DFT results

| compound | symmetry | theory | result |
|---|---|---|---|
| Ti3Mo2Pd | P4/mmm | DFT-r2SCAN | volume of the unit cell (Z = 1) 94.08 Å³ |
| VOs2FeO8 | Cmcm | PBE+U | cell volume V (48 atoms) 521.3 Å³ |
| ZrMgN2 | I41/amd | DFT-r2SCAN | unit cell volume (16 atoms) 183.0 Å³; volume per atom 11.44 Å³ |
| Mg2LaSi2 | P-3m1 | MS2 | conventional cell volume 121.9 Å³; number of formula units Z 1 |
| IrNi2Sc3 | P4/mmm | r2SCAN+rVV10 | unit cell volume 94.68 Å³; number of formula units Z 1 |
| copper zinc tin sulfide | I-42m | B3PW91 | volume of the unit cell 324.3 Å³; number of atoms in the cell 16 |
| PtSnTe | Pca21 | DFT-r2SCAN | volume of the unit cell 280.4 Å³; number of atoms in the cell 12 |
| Bi2PtBa2 | C2/m | r2SCAN+rVV10 | volume of the unit cell 673.8 Å³; number of atoms in the cell 20 |
| GaFe | P6/mmm | DFT (LDA) | unit cell volume (6 atoms) 82.28 Å³ |
| Sr2SeS | R3m | r2SCAN+rVV10 | conventional cell volume (hexagonal axes) 347.5 Å³; number of formula units Z 3; volume per atom 28.96 Å³ |
| Hg3MgSe2Te2 | Cmm2 | DFT (LDA) | unit-cell volume 479.7 Å³; number of atoms in the cell 16 |
| In2Te3 | R-3c | PET-OMAD-S (machine-learned potential) | cell volume (hexagonal axes, Z = 6) 958.6 Å³ |
| Bi2In2Y5 | Cmce | r2SCAN+rVV10 | volume of the unit cell (Z = 4) 1048 Å³ |
| LiMg2AlSe4 | I-4 | HSEsol | volume of the conventional unit cell 387.4 Å³; number of atoms in the cell 16 |
| SnC14Si | R3m | DFT-PBEsol | unit-cell volume (hexagonal axes) 352.6 Å³; number of formula units Z 3; volume per atom 7.346 Å³ |
| Al2CaSe4 | Cccm | DFT (LDA) | cell volume V 667.1 Å³; number of formula units Z 4 |
| Al2Ga3N2P3 | Cm | DFT-r2SCAN | conventional cell volume 321.1 Å³; number of formula units Z 2 |
| cubic perovskite potassium niobium oxide | - | LAK | unit cell volume 64.96 Å³; number of atoms in the cell 5 |
| CdCuSb | F-43m | DFT-r2SCAN | volume of the conventional unit cell 251.1 Å³; number of atoms in the cell 12 |
| CaCu5-type Co5Y | - | DFT-PBEsol | cell volume V (6 atoms) 78.58 Å³ |
| MoWSeTe3 | P21/m | rev-vdW-DF2 | volume of the unit cell 291.8 Å³; number of atoms in the cell 12 |
| Sn2PbBaO6 | P4/mmm | MACE-MPA-0 (machine-learned potential) | volume of the conventional unit cell (Z = 1) 143.3 Å³; volume per atom 14.33 Å³ |
| fluorite-type cobalt disilicide | Fm-3m | GFN1-xTB (tight binding) | volume of the unit cell (12 atoms) 164.2 Å³ |
| iron dioxide | P42nm | DFT-r2SCAN | unit cell volume 52.73 Å³; number of formula units Z 2 |
| Bi2Sn2La5 | Cmce | DFT-r2SCAN | unit-cell volume (36 atoms) 1239 Å³; volume per atom 34.43 Å³ |
| Cu8Pt6CoFe | P-1 | r2SCAN+rVV10 | unit cell volume (16 atoms) 209.0 Å³ |
| Pb3La2Sn3S12 | Pmc21 | r2SCAN+rVV10 | cell volume (Z = 2) 952.0 Å³; volume per atom 23.80 Å³ |
| Ga2CdZn3P2N8 | P1 | DFT-HSE06 | unit cell volume (16 atoms) 176.8 Å³ |
| NiHfH3 | Cmcm | DFT-r2SCAN | volume of the unit cell 152.6 Å³; number of formula units Z 4 |
| Ag2CuSn | Amm2 | DFT-r2SCAN | volume of the conventional unit cell 145.7 Å³; number of atoms in the cell 8 |
| Hg3Ca | P63/mmc | DFT-r2SCAN | conventional cell volume 196.4 Å³; number of formula units Z 2; volume per atom 24.55 Å³ |
| In6Ni4Ca | I-42m | DFT-r2SCAN | unit cell volume (22 atoms) 422.6 Å³ |